Calculated properties

Within r²SCAN, monoclinic CoSbTe (space group P2/m, no. 10) is found to have a volume of the unit cell (6 atoms) of 125.8 Å³.

Within r2SCAN+rVV10, NaCa2PuTe4 (space group P2/m) is found to have a volume of the unit cell of 255.7 Å³, a number of atoms in the cell of 8 and a volume per atom of 31.96 Å³.

orthorhombic PbSn3Te4 (space group Cmmm, no. 65) was studied in PET-OMAD-S (machine-learned potential), where its volume of the unit cell equals 505.5 Å³ and its number of formula units Z equals 2.

Within r²SCAN, hexagonal MnB2 (space group P6/mmm, no. 191) (remark: not the ground state; doubtful) is found to have a volume of the unit cell (Z = 1) of 23.99 Å³ and a volume per atom of 7.995 Å³.

CsScSe2 (space group R-3m) was studied in PBEsol, where its volume of the unit cell (hexagonal axes, 12 atoms) equals 335.8 Å³ and its volume per atom equals 27.99 Å³.

tetragonal Ba2ZrHfO6 (space group P4/mmm, no. 123) was studied in LDA, where its volume of the unit cell equals 141.3 Å³ and its number of formula units Z equals 1.

Within PBEsol, FeCo4Pt5 (space group Pmmm) is found to have a volume of the unit cell (10 atoms) of 130.1 Å³ and a volume per atom of 13.01 Å³.

Within PBEsol, Sn5GeSi3C3 (space group Cm) (remark: doubtful: it relaxed to a cell whose proportions differ from the given one's by over 8%) is found to have a volume of the unit cell (Z = 2) of 487.6 Å³ and a volume per atom of 20.32 Å³.

Within r²SCAN, tetragonal MgIn2GeN4 (space group I-42m, no. 121) is found to have a volume of the unit cell (Z = 2) of 217.6 Å³.

Within PET-OMAD-S (machine-learned potential), HfTi2TaSi4 (space group Pmmm) is found to have a volume of the unit cell of 122.3 Å³ and a number of formula units Z of 1.

CrB4 (space group Pnnm) was studied in r²SCAN, where its volume of the unit cell equals 72.90 Å³ and its number of atoms in the cell equals 10.

rhombohedral Y4Ge2SeS (space group R3m, no. 160) was studied in SevenNet-0 (machine-learned potential), where its volume of the unit cell (hexagonal axes) equals 1168 Å³ and its number of formula units Z equals 6.